r2SCAN+rVV10 shifted to the HSE06 gap run on monoclinic bismuth telluride (Bi2Te3) (C2/m, No. 12) finished: computed absorption edge offset above Eg = 0.36 eV, direct optical absorption onset E_onset at 10 μm⁻¹ = 1.18 eV, α_dir(589 nm) = 70 per μm, limiting efficiency of a 0.5-micrometre-thick solar cell based on the direct absorption spectrum = 13.3 %
r2SCAN+rVV10 run on Nd(NH2SO3)3·2H2O (P-1) finished: second-order elastic constant C44 = 16.9 GPa, second-order elastic constant C55 = 21.5 GPa, second-order elastic constant C66 = 11.5 GPa, second-order elastic constant C14 = -5.8 GPa, second-order elastic constant C15 = 4.3 GPa, second-order elastic constant C16 = -2.6 GPa
r2SCAN+rVV10 run on monolayer α-In2Se3 (tetrahedral In down) on Mo(111) (remark: the sheet didn't stay whole) finished: unrelaxed work of separation W_sep = 4.87 J/m2, interface distance d = 1.34 angstrom, work function Φ of the contact = 4.14 eV, change in vacuum level upon adsorption of the 2D material = 1.30 eV
r2SCAN meta-GGA run on hexagonal La5In (P-62m, No. 189) finished: ε′(633 nm) = -12, imaginary part of the dielectric constant at a wavelength of 633 nm = 26
r2SCAN meta-GGA run on orthorhombic La4Nb4W5O27 (Cmmm, No. 65) finished: mass density = 6.91 g cm⁻³, cohesive energy (E_coh) = 6.79 eV per atom, density of states at the Fermi energy = 0.237 per eV per atom
r2SCAN+rVV10 run on orthorhombic scandium oxychloride (ScOCl) (Pmmn, No. 59) finished: r.m.s. amplitude of vibration of chlorine parallel to the a axis at 298 K = 0.094 angstrom, r.m.s. amplitude of vibration of chlorine parallel to the b axis at 298 K = 0.195 angstrom, root mean square atomic displacement (Cl, ∥ c, 298 K) = 0.103 angstrom
r2SCAN+rVV10 run on triclinic C16H28Cl2N4PdS2 (P-1, No. 2) finished: Pugh's ratio B/G = 2.45, longitudinal speed of sound = 3.29 km/s, transverse sound velocity = 1.69 km/s, mean sound speed = 1.89 km/s, Debye temperature θD = 263 K, minimum phonon thermal conductivity = 0.81 W/(m K)
r2SCAN meta-GGA run on rhombohedral ordered Sr0.75Ca0.25Rh2 (R3m, No. 160) finished: ΔHf = -0.3 eV per atom
r2SCAN meta-GGA run on rhombohedral SrZrN2 (R-3m, No. 166) finished: ΔHf = -1.6 eV per atom
r2SCAN meta-GGA run on hexagonal Ti6FeSb2 (P-62m, No. 189) finished: magnetisation μ0M = 0.057 T, P(EF) = -11 %
HSE06 hybrid DFT run on Cs2CoO3 (Cmce), (001) surface, ending in half a plane of O over Co, from the bulk band edges finished: conduction band minimum below the vacuum level = 2.2 eV
r2SCAN+U+rVV10 run on trigonal BaV2Cl6 (P-31m, No. 162) finished: magnetic moment = 0.7 μB/atom
r2SCAN meta-GGA run on β-silicon nitride, pair made of an aluminum-on-silicon substitution and a hafnium-on-silicon substitution finished: (0/1-) level relative to the valence band maximum = 0.25 eV
r2SCAN meta-GGA run on hexagonal MgPdP (P-62m, No. 189) finished: worst-axis resistivity scaling figure of merit ρ0 × λ = 17.9 ×10⁻¹⁶ Ω m²
DFT (PBEsol) run on monoclinic Pt4Ni5(110) (C2/m, No. 12), 10.0 Å film finished: surface energy γ = 2.6 J/m2
rSCAN run on AlB2-type titanium diboride (P6/mmm, No. 191) finished: density of states within about 0.4 eV of the Fermi energy = 0.136 states/eV per atom
r2SCAN meta-GGA run on tetragonal CaY4Ag5(100) (P4/mmm, No. 123), top layer CaY4, then 5 Ag finished: E_vac − EF = 3.3 eV
r2SCAN meta-GGA run on tetragonal Cu6TiTaS8 (P-4m2, No. 115) finished: ΔHf = -0.7 eV per atom
r2SCAN meta-GGA run on rhombohedral KRaY(BO3)2 (R3m, No. 160) finished: effective hole mass parallel to the ab plane = 1.2 mₑ
r2SCAN meta-GGA run on tetragonal MgMnIr4Ga2 (P4/mmm, No. 123) finished: logarithmic volume derivative of the magnetic moment = 0.61, K = 222 GPa
r2SCAN meta-GGA run on Ti3CrRh2 (P4/mmm) finished: reflectance trough wavelength = 550 nm, reflectance at the dip = 49 %
r2SCAN+rVV10 with HSE06 band edges run on trigonal Ge3TeSe2 (P3m1, No. 156), nitrogen-on-selenium substitution, site 1b at 1/3 2/3 0.8, in the growth that favours it most finished: formation energy E_f of the defect with charge 0 for a Fermi level at the top of the valence band = 2.16 eV, formation energy E_f of the defect with charge -1 for a Fermi level at the top of the valence band = 2.16 eV
r2SCAN meta-GGA run on orthorhombic BaRh2Sn3 (Cmcm, No. 63) finished: ΔHf = -0.6 eV per atom
r2SCAN+rVV10 run on CsLiAlF5 (Imma) finished: magnetic moment = 0.0 μB/atom